{"formula": "dimagnesium cobalt pentahydride", "sg": "P4/nmm, no. 129", "xc": "DFT-r2SCAN", "vibrational frequency with the highest IR intensity [cm-1]": 1852, "IR intensity of the most intense mode [km/mol]": 1731, "total IR intensity [km/mol]": 4576, "highest polar LO phonon frequency [cm-1]": 1971}
{"formula": "ZnMnAsO6", "sg": "P-31c, no. 163", "case": "calculated at 600 K", "xc": "r²SCAN+U", "remark": "metallic, and in good metals electrons carry most of the heat; the lattice part leaves out scattering by electrons, so may be too high", "phonon thermal conductivity along the a axis [W/(m K)]": 3.1, "lattice thermal conductivity along [010] [W/(m K)]": 3.1, "κL along c [W/(m K)]": 2.3}
{"formula": "(0001)-oriented Bi2NiGaO6 surface", "sg": "R3, no. 146", "case": "top layer Ni, then 3 O, from the bulk band edges", "xc": "DFT-HSE06", "CBM depth below vacuum [eV]": 4.21}
{"formula": "TaCo2B3", "sg": "Pnma, no. 62", "xc": "DFT-r2SCAN", "average atomic basin volume of tantalum from Bader analysis [Å^3]": 11.1, "average atomic basin volume of cobalt from Bader analysis [Å^3]": 9.5, "average atomic basin volume of boron from Bader analysis [Å^3]": 7.7}